First-principles data

Compound, Space group, Method, Remark, Result
Pd3Sn intermetallic, No. 194, MACE-MPA-0 (machine-learned potential), -, conventional cell volume (Z = 2) 132.6 Å³
nickel indium silicide (Ni2InSi2), No. 139, r2SCAN+rVV10, -, conventional cell volume (Z = 2) 145.5 Å³; volume per atom 14.55 Å³
tetragonal HfH2, -, PET-OMat-S (machine-learned potential), -, conventional cell volume (6 atoms) 52.26 Å³; volume per atom 8.709 Å³
LaRuGa, P4/nmm, PET-MAD-S 1.6 (machine-learned potential), -, unit cell volume 137.9 Å³; number of atoms in the cell 6; volume per atom 22.99 Å³
ordered In0.25Al0.75P0.5As0.5, No. 115, PET-OMAD-S (machine-learned potential), -, volume of the unit cell 182.4 Å³; number of atoms in the cell 8
Li2Sr2PAs, P-6m2, r2SCAN, -, conventional cell volume 137.9 Å³; number of formula units Z 1
Pd2P4S5O7, No. 1, PBEsol, -, unit cell volume (18 atoms) 291.9 Å³; volume per atom 16.22 Å³
Te4AsP3Cl4, No. 156, r2SCAN+D3(BJ), doubtful: it relaxed to a cell whose proportions differ from the given one's by over 8%, conventional cell volume (12 atoms) 305.9 Å³; volume per atom 25.49 Å³
copper hafnium antimonide (Cu3HfSb2), No. 99, MACE-MPA-0 (machine-learned potential), -, unit cell volume (Z = 1) 110.7 Å³
Sc2GaAlN4, P1, r2SCAN, -, unit cell volume 81.95 Å³; number of formula units Z 1
CsCl-type RuSi, No. 221, PET-OMat-S (machine-learned potential), -, unit cell volume (Z = 1) 25.31 Å³
Pd4Zr3Sb2As2, No. 121, HSE06, -, conventional cell volume 469.6 Å³; number of formula units Z 2; volume per atom 21.34 Å³
Ca7CuZn24O32, P1, B3LYP, -, conventional cell volume 854.4 Å³; number of formula units Z 1
argutite (GeO2), -, LDA, -, conventional cell volume (6 atoms) 56.36 Å³
RuOs3Al12, Amm2, HSE06, -, unit cell volume (32 atoms) 557.1 Å³
Nb5Ir intermetallic, No. 65, PBEsol, -, volume of the unit cell (Z = 2) 201.7 Å³
barium silver copper telluride (BaAg2CuTe3), No. 6, r2SCAN, -, cell volume (14 atoms) 390.5 Å³; volume per atom 27.89 Å³
AuAg2In intermetallic, No. 139, AM05, -, unit-cell volume (Z = 2) 142.0 Å³
actinium gallium oxide (AcGaO3), No. 221, HSE06, -, unit cell volume (Z = 1) 60.85 Å³
Pd2Cu3Zn4In intermetallic, No. 65, r2SCAN, -, conventional cell volume (Z = 2) 277.8 Å³; volume per atom 13.89 Å³
molybdenum zirconium nitride (MoZrN2), No. 123, revTPSS, -, unit-cell volume 44.22 Å³; number of atoms in the cell 4; volume per atom 11.05 Å³
Hg6S5Te, P3m1, MACE-MPA-0 (machine-learned potential), -, unit cell volume (12 atoms) 344.7 Å³
MgGeO3 ilmenite, -, mBEEF, doubtful: the differences between the cells may be largely numerical noise or rounding, volume of the unit cell (hexagonal axes) 290.2 Å³; number of atoms in the cell 30
Nb2Rh intermetallic, No. 140, PET-MAD-S 1.6 (machine-learned potential), -, unit cell volume 206.1 Å³; number of atoms in the cell 12
potassium lanthanum yttrium oxide (K3La2YO6), No. 12, r2SCAN, -, unit cell volume (24 atoms) 425.0 Å³; volume per atom 17.71 Å³
CoNi2P2, R-3m, r2SCAN+rVV10, -, "unit cell volume (hexagonal axes, 30 atoms) 361.5 Å³; volume per atom 12.05 Å³"
zirconium titanium oxide (ZrTi3O8), No. 71, PBEsol, -, unit cell volume 262.5 Å³; number of formula units Z 2
silver gallium telluride (AgGaTe2), No. 115, PBEsol, -, unit cell volume (4 atoms) 119.6 Å³; volume per atom 29.91 Å³
Sn2GeC, No. 115, PBEsol, -, cell volume 87.29 Å³; number of atoms in the cell 4
tungsten oxide (WO3), No. 161, r2SCAN+D4, -, "volume of the conventional unit cell (hexagonal axes, Z = 6) 315.8 Å³"
Ga2AlN2Sb, P3m1, r2SCAN, -, volume of the unit cell (Z = 1) 98.67 Å³
TaNbO5, Cm, PBEsol, -, unit cell volume 193.7 Å³; number of formula units Z 2